DFT results

PBEsol+DMFT predicts that MgPd3Ni2 (P-3m1, trigonal) has a maximum long-time d-shell magnetic moment in the paramagnetic phase of 0.849 μB and a maximum equal-time d-shell moment of 1.039 μB. PBEsol+DMFT predicts that a phosphorus atom occupying a selenium lattice site (next to 1 Ga and 3 V) in V3CoGaSe8 (R3m, rhombohedral) (on 1 of 16 sublattice sites) has a maximum long-time d-shell magnetic moment in the paramagnetic phase of 0.852 μB and a maximum equal-time d-shell moment of 1.959 μB. PBEsol+DMFT predicts that VMoCu2Al2 (P4mm) has a maximum long-time d-shell magnetic moment in the paramagnetic phase of 0.204 μB, a maximum equal-time d-shell moment of 1.836 μB and a quasiparticle mass enhancement of 1.155. PBEsol+DMFT gives the (001) facet of CoTeO3 (Pnma, orthorhombic) (5.3-Å-thick slab) (remark: not the ground state) a maximum long-time d-shell magnetic moment in the paramagnetic phase of 2.877 μB and a maximum equal-time d-shell moment of 2.905 μB. PBEsol+DMFT predicts that Ru2Rh2Co3 (Cm, monoclinic) has a maximum long-time d-shell magnetic moment in the paramagnetic phase of 0.897 μB, a maximum equal-time d-shell moment of 1.687 μB and a quasiparticle mass enhancement of 1.949. PBEsol+DMFT predicts that Ca2Ti2As2OCl2 (I4/mmm, tetragonal) (-0.75% biaxial strain parallel to (001)) has a maximum long-time d-shell magnetic moment in the paramagnetic phase of 0.306 μB, a maximum equal-time d-shell moment of 1.492 μB and a quasiparticle mass enhancement of 1.409. PBEsol+DMFT predicts that Mn3Fe3Co2Ni4 (P2/m, monoclinic) has a maximum long-time d-shell magnetic moment in the paramagnetic phase of 3.388 μB and a maximum equal-time d-shell moment of 3.575 μB. PBEsol+DMFT gives Ta2Cr2AlC3 (P6_3/mmc, hexagonal) a maximum long-time d-shell magnetic moment in the paramagnetic phase of 0.591 μB, a maximum equal-time d-shell moment of 2.014 μB and a quasiparticle mass enhancement of 1.555. PBEsol+DMFT gives Ti2ZrCo3 (P4/mmm, tetragonal) (keeping the Hf2ZrCo3 lattice) a maximum long-time d-shell magnetic moment in the paramagnetic phase of 0.601 μB, a maximum equal-time d-shell moment of 1.624 μB and a quasiparticle mass enhancement of 1.783. PBEsol+DMFT gives MnCoPtAl (F-43m, cubic) (+1% biaxial strain parallel to (110)) a maximum long-time d-shell magnetic moment in the paramagnetic phase of 3.655 μB and a maximum equal-time d-shell moment of 3.793 μB. PBEsol+DMFT gives YMn2Sn2 (I4/mmm, tetragonal) (remark: not the ground state) a maximum long-time d-shell magnetic moment in the paramagnetic phase of 3.031 μB and a maximum equal-time d-shell moment of 3.303 μB. PBEsol+DMFT predicts that ZrFe2In5 (I4/mmm, tetragonal) has a maximum long-time d-shell magnetic moment in the paramagnetic phase of 1.893 μB, a maximum equal-time d-shell moment of 2.325 μB and a quasiparticle mass enhancement of 4.130. PBEsol+DMFT gives Rh6CuNiAl4 (I4/mmm, tetragonal) (+1.2% biaxial strain parallel to (001)) a maximum long-time d-shell magnetic moment in the paramagnetic phase of 0.781 μB and a maximum equal-time d-shell moment of 1.153 μB. PBEsol+DMFT gives CrNi6Sn (P4/mmm, tetragonal) (+2% [001] uniaxial strain) a maximum long-time d-shell magnetic moment in the paramagnetic phase of 2.204 μB and a maximum equal-time d-shell moment of 2.876 μB. PBEsol+DMFT predicts that Rb2NbBr6 (Fm-3m) has a maximum long-time d-shell magnetic moment in the paramagnetic phase of 0.931 μB and a maximum equal-time d-shell moment of 1.669 μB. PBEsol+DMFT gives Co5Ir (P4/mmm) a maximum long-time d-shell magnetic moment in the paramagnetic phase of 0.845 μB, a maximum equal-time d-shell moment of 1.635 μB and a quasiparticle mass enhancement of 2.145. PBEsol+DMFT predicts that PdB2F8 (C2/m, monoclinic) has a maximum long-time d-shell magnetic moment in the paramagnetic phase of 1.874 μB and a maximum equal-time d-shell moment of 1.905 μB. PBEsol+DMFT gives a slab model of the (001) surface of Hf4VC5 (~11 Å thick ({100} of the parent cubic lattice), outermost C replaced by Si) a maximum long-time d-shell magnetic moment in the paramagnetic phase of 0.176 μB, a maximum equal-time d-shell moment of 1.767 μB and a quasiparticle mass enhancement of 1.052. PBEsol+DMFT gives the (100) facet of MoCr3Rh4 (I4/mmm, tetragonal) (3.7-Å-thick slab) (remark: not the ground state) a maximum long-time d-shell magnetic moment in the paramagnetic phase of 3.804 μB and a maximum equal-time d-shell moment of 3.994 μB. PBEsol+DMFT gives Co3NiAl2 (Cm, monoclinic) (+0.8% biaxial strain parallel to (100)) a maximum long-time d-shell magnetic moment in the paramagnetic phase of 0.674 μB, a maximum equal-time d-shell moment of 1.542 μB and a quasiparticle mass enhancement of 1.869. PBEsol+DMFT gives Ag2MnSnSe4 (I-42m, tetragonal) a maximum long-time d-shell magnetic moment in the paramagnetic phase of 4.537 μB and a maximum equal-time d-shell moment of 4.578 μB. PBEsol+DMFT predicts that Cs2MoBr5I (I4mm) has a maximum long-time d-shell magnetic moment in the paramagnetic phase of 1.938 μB and a maximum equal-time d-shell moment of 2.363 μB. PBEsol+DMFT gives Cu2SiS4 (I-42m) (on the lattice of Cu2SiSe4) a maximum long-time d-shell magnetic moment in the paramagnetic phase of 0.055 μB, a maximum equal-time d-shell moment of 0.497 μB and a quasiparticle mass enhancement of 1.030. PBEsol+DMFT gives W2IrNi (P4/mmm, tetragonal) a maximum long-time d-shell magnetic moment in the paramagnetic phase of 0.084 μB, a maximum equal-time d-shell moment of 1.070 μB and a quasiparticle mass enhancement of 1.106.